Computed values

Crystal & Symmetry & System & Functional & Remark & Result & expt. \\
\hline
Cs$_3$AgSi$_4$ & #59 & - & DFT (r2SCAN) & - & occupation n_5p per Cs atom 6.0; centroid of the occupied Cs 5p PDOS (E$_{VBM}$ = 0) -9.35 eV; occupation n_4d per Ag atom 9.8; centroid of the occupied Ag 4d PDOS (E$_{VBM}$ = 0) -4.25 eV; occupation n_3p per Si atom 3.1; centroid of the occupied Si 3p PDOS (E$_{VBM}$ = 0) -1.80 eV & - \\
Li2PbSnBi4Sb2 & R3m & - & r2SCAN+rVV10 & - & formation energy per atom -0.19 eV per atom & - \\
KCuPuBr6 & C2/c & - & r2SCAN+U+rVV10 & - & net magnetization 0.16 T; spin polarization at the Fermi level 100 % & - \\
Na4La3CeS8 & R-3m & at 300 K & r2SCAN+rVV10 & - & third-order anharmonic force in classically sampled thermal configurations as a percent of the harmonic force 18; 100 × τ$_{4ph}$⁻¹/τ$_{total}$⁻¹ for heat-carrying modes 10 & - \\
SrZnF4 & I41/a & ion: Mn2+, site: Sr & r2SCAN+U, scaled to measurement & - & E$_{em}$(Mn²⁺) from r²SCAN+U 2.48 eV & - \\
InGaZnO$_4$ & #160 & -1% strain applied along the [0001] axis & r2SCAN+D4 & - & calculated lowest direct bandgap 1.832 eV & unstrained InGaZnO4 (R-3m): band gap 3.5 eV (single crystal) \\
BiSiSe3 & R-3 & F on Se's site, in the growth that favours it most & r2SCAN+rVV10 with HSE06 band edges & further charges may be stable & formation energy with the Fermi level at midgap 1.00 eV & - \\
Zn2TaN3 & Cmc21 & - & GAM & - & average high-frequency dielectric constant 6.368; mean long-wavelength refractive index 2.523 & - \\